Within PET-OMat-S (machine-learned potential), a Sn dopant on a Ge site in Al3Ge2Sc3Zn (space group P31m, no. 157) (1-in-6 replacement) is found to have a substitution energy of 0.68 eV.
ordered Cs0.5Rb1.5S (space group P-4m2, no. 115) (lattice fixed to that of CsRb3Se2) was studied in HSE, where its calculated band gap equals 2.58 eV.
Within LAK, NBT (space group C2/c, no. 15) (remark: doubtful) is found to have a hole mass (harmonic mean over directions) of 3.484 m_e.
Cu2La3Ni2Si4 (space group Immm, no. 71) was studied in r²SCAN, where its bulk modulus equals 103 GPa.
Within r²SCAN, Cd2Zn3Se5 (space group R3m) is found to have a lowest optical phonon at the zone centre (negative if imaginary) of 26.37 cm⁻¹, a mean lattice thermal conductivity at 300 K of 4.899 W/(m K), a lattice thermal conductivity across the c axis at 300 K of 5.638 W/(m K) and a mean lattice thermal conductivity at 300 K with a single isotope of each element of 5.040 W/(m K).
Within r²SCAN+U, F5O7V6 (space group P1, no. 1) is found to have a formation energy of -2.76 eV per atom.
Within r²SCAN+U, Eu2NiO6Zn (space group P21/c, no. 14) is found to have a nearest neighbours (Ni–O) of 1.87 Å, a nearest neighbours (Zn–O) of 2.02 Å and a nearest neighbours (Eu–O) of 2.32 Å.
Within r²SCAN, protactinium metal (space group Fm-3m, no. 225) is found to have an elastic constant (C11) of 107 GPa, an elastic constant (C12) of 94.1 GPa and an elastic constant (C44) of 84.3 GPa.
PtY5 (space group C2/m, no. 12) was studied in r²SCAN, where its states at the Fermi level equals 0.74 per eV per atom.
Cs3Rb2Br5 (space group C2/m) was studied in r²SCAN+rVV10 shifted to the HSE06 gap, where its onset of direct absorption at 1 per μm equals 5.55 eV, its calculated onset above band gap equals 0.02 eV, its onset of direct absorption at 10 per μm equals 6.24 eV, its direct absorption at 589 nm equals 0.00 per μm and its efficiency of an ideal solar cell 0.5 μm thick by direct absorption equals 0.0 %.
Se4SiZn2 (space group I-42m, no. 121) was studied in r²SCAN, where its mean Bader basin volume (Zn) equals 14.7 Å³, its mean Bader basin volume (Si) equals 8.5 Å³ and its mean Bader basin volume (Se) equals 32.5 Å³.
Within r²SCAN, F6GaInMg (space group P312, no. 149) is found to have a largest longitudinal e of 0.12 C/m², a largest longitudinal d of 2.8 pC/N, a largest shear d of 5.6 pC/N, a size of hydrostatic d of 0.0 pC/N, a largest longitudinal g of 35.0 mV m/N and a largest thickness coupling k2 of 0.2 %.